Simulation summary

* Ag1 Mg2 Zn1 (space group P4/mmm): DFT-r2SCAN reflectance at a wavelength of 450 nm 83 %, reflectance at a wavelength of 550 nm 85 %, reflectance at a wavelength of 633 nm 85 %, reflectance at a wavelength of 650 nm 85 %
* C2 Co1 Dy1 (space group Amm2): DFT-r2SCAN reflectance at a wavelength of 450 nm 40 %, reflectance at a wavelength of 550 nm 34 %, reflectance at a wavelength of 633 nm 36 %, reflectance at a wavelength of 650 nm 38 %
* PdPtAu6 (space group P4/mmm): DFT-r2SCAN reflectance at a wavelength of 450 nm 54 %, reflectance at a wavelength of 550 nm 52 %, reflectance at a wavelength of 633 nm 60 %, reflectance at a wavelength of 650 nm 62 %
* Pd6Cu5Te (space group Immm): DFT-r2SCAN reflectance at a wavelength of 450 nm 53 %, reflectance at a wavelength of 550 nm 59 %, reflectance at a wavelength of 633 nm 62 %, reflectance at a wavelength of 650 nm 63 %
* cubic perovskite SrTaO3 (space group Pm-3m): DFT-r2SCAN reflectance at a wavelength of 450 nm 5 %, reflectance at a wavelength of 550 nm 24 %, reflectance at a wavelength of 633 nm 75 %, reflectance at a wavelength of 650 nm 83 %
* Hf3 Ni2 Rh1 (space group Cmmm): DFT-r2SCAN reflectance at a wavelength of 450 nm 39 %, reflectance at a wavelength of 550 nm 44 %, reflectance at a wavelength of 633 nm 46 %, reflectance at a wavelength of 650 nm 49 %
* Ag1 Ga2 Mg1 Zn1 (space group Cmcm): DFT-r2SCAN reflectance at a wavelength of 450 nm 76 %, reflectance at a wavelength of 550 nm 78 %, reflectance at a wavelength of 633 nm 78 %, reflectance at a wavelength of 650 nm 78 %